First-principles data

We ran r²SCAN on La3ScMg4 (P4/mmm) and found that its absorption of a small sphere in water (400 to 700 nm) is 21 μm²/μm³ and its absorption of a small sphere in water (700 to 1350 nm) is 4.8 μm²/μm³.

We ran r²SCAN on ScZrRhZn (P4mm) and found that its absorption of a small sphere in water (400 to 700 nm) is 18 μm²/μm³ and its absorption of a small sphere in water (700 to 1350 nm) is 5.1 μm²/μm³.

We ran r²SCAN on Cu3Te2S (Cmcm) and found that its absorption of a small sphere in water (400 to 700 nm) is 16 μm²/μm³ and its absorption of a small sphere in water (700 to 1350 nm) is 14 μm²/μm³.

When Ba2SrAg3 (P4/mmm) is calculated with r²SCAN, the absorption of a small sphere in water (400 to 700 nm) is 22 μm²/μm³ and the absorption of a small sphere in water (700 to 1350 nm) is 17 μm²/μm³.

We ran r²SCAN on IrO2F (Cc) and found that its absorption of a small sphere in water (400 to 700 nm) is 22 μm²/μm³ and its absorption of a small sphere in water (700 to 1350 nm) is 11 μm²/μm³.

We ran r²SCAN on DyMg (Pm-3m) and found that its absorption of a small sphere in water (400 to 700 nm) is 18 μm²/μm³ and its absorption of a small sphere in water (700 to 1350 nm) is 5.6 μm²/μm³.

When Pd2AgSb (Fm-3m) is calculated with r²SCAN, the absorption of a small sphere in water (400 to 700 nm) is 20 μm²/μm³ and the absorption of a small sphere in water (700 to 1350 nm) is 7.7 μm²/μm³.

When Y2MgZrN (P4/mmm) is calculated with r²SCAN, the absorption of a small sphere in water (400 to 700 nm) is 17 μm²/μm³ and the absorption of a small sphere in water (700 to 1350 nm) is 7.3 μm²/μm³.

When CaTi2Rh2 (I4/mmm) is calculated with r²SCAN, the absorption of a small sphere in water (400 to 700 nm) is 13 μm²/μm³ and the absorption of a small sphere in water (700 to 1350 nm) is 6.2 μm²/μm³.

We ran r²SCAN on BaMg10Ag2 (Fmmm) and found that its absorption of a small sphere in water (400 to 700 nm) is 13 μm²/μm³ and its absorption of a small sphere in water (700 to 1350 nm) is 3.0 μm²/μm³.

When CaCe3P4 (Cmmm) is calculated with r²SCAN, the absorption of a small sphere in water (400 to 700 nm) is 13 μm²/μm³ and the absorption of a small sphere in water (700 to 1350 nm) is 3.1 μm²/μm³.

When Mn5Ge (Cmmm) is calculated with r²SCAN, the absorption of a small sphere in water (400 to 700 nm) is 15 μm²/μm³ and the absorption of a small sphere in water (700 to 1350 nm) is 6.0 μm²/μm³.